Simulation summary

- RhAgAuZn$_3$ [I4/mmm, tetragonal]: HSE06 unit cell volume (24 atoms) 362.2 Å³, volume per atom 15.09 Å³
- CuAu-I-type Ga$_2$SbAs: r2SCAN unit cell volume 102.9 Å³, number of formula units Z 1, volume per atom 25.74 Å³
- BaCrHfO$_6$ [P$\bar{1}$, triclinic]: r2SCAN unit cell volume 1014 Å³, number of formula units Z 8
- SnNbMo2S8 [P-6m2]: r2SCAN+D3(BJ) unit cell volume (Z = 1) 231.9 Å³
- Y2Pt2HgPb2 [P-4m2]: r2SCAN unit cell volume (Z = 1) 164.8 Å³, volume per atom 23.54 Å³
- PdCu$_2$Al [F$\bar{4}$3m, cubic]: r2SCAN unit cell volume 207.2 Å³, number of formula units Z 4
- InAl$_5$ [P2/m, monoclinic]: MACE-MPA-0 (machine-learned potential) unit cell volume (6 atoms) 108.6 Å³, volume per atom 18.10 Å³
- CsRbHfCl4Br2 [I-4m2]: r2SCAN0 unit cell volume 576.5 Å³, number of atoms in the cell 18, volume per atom 32.03 Å³
- Cr$_2$TiNb$_{16}$VO$_{14}$ [P4/mmm, tetragonal]: r2SCAN unit cell volume (Z = 1) 437.9 Å³
- Ca4AsBr5 [C2/m, #12]: HSEsol unit cell volume 613.2 Å³, number of formula units Z 2
- Sc$_3$InGa$_2$Al$_4$As$_{10}$ [C2, monoclinic]: HSE06 unit cell volume (Z = 2) 999.0 Å³
- ordered Ta$_{0.5}$Nb$_{0.5}$V$_5$ [C2/m, monoclinic]: r2SCAN+D3(BJ) unit cell volume 331.4 Å³, number of atoms in the cell 24
- Na$_2$NbSbO$_6$ [R3, rhombohedral]: MACE-MPA-0 (machine-learned potential) unit cell volume (hexagonal axes, Z = 3) 406.4 Å³, volume per atom 13.55 Å³
- C4H3BF2LiNO4 [Pnma]: r2SCAN+rVV10 unit cell volume (Z = 4) 698.9 Å³, volume per atom 10.92 Å³
- CdIn$_7$ [Fm$\bar{3}$m, cubic]: BLYP unit cell volume 967.6 Å³, number of formula units Z 4, volume per atom 30.24 Å³
- AcCu8In7O16 [C2/m]: HSE06 unit cell volume 920.3 Å³, number of atoms in the cell 64
- Li13Cr5O18 [C2]: r2SCAN+U+rVV10 unit cell volume (Z = 4) 1182 Å³
- ZrTaAlC [P$\bar{3}$m1, trigonal]: LDA unit cell volume 121.4 Å³, number of atoms in the cell 8, volume per atom 15.18 Å³
- FeAuSb4 [P21/c]: PBEsol unit cell volume 263.7 Å³, number of atoms in the cell 12
- MoGaSb [I4mm]: LDA unit cell volume 99.48 Å³, number of formula units Z 2
- Gd2RbCsO4 [Pmmn, #59]: r2SCAN unit cell volume 294.6 Å³, number of formula units Z 2
- NiCoScF$_7$ [Cc, monoclinic]: r2SCAN+U+rVV10 unit cell volume (40 atoms) 475.2 Å³, volume per atom 11.88 Å³
- BaP2 [I41/amd]: PET-OMat-S (machine-learned potential) (remark: doubtful: it relaxed to a cell whose proportions differ from the given one's by over 8%) unit cell volume 319.9 Å³, number of formula units Z 4
- ordered Sn$_{0.5}$Si$_{0.125}$Ge$_{0.375}$ [R3m, rhombohedral]: GFN1-xTB (tight binding) unit cell volume (hexagonal axes, 24 atoms) 677.1 Å³, volume per atom 28.21 Å³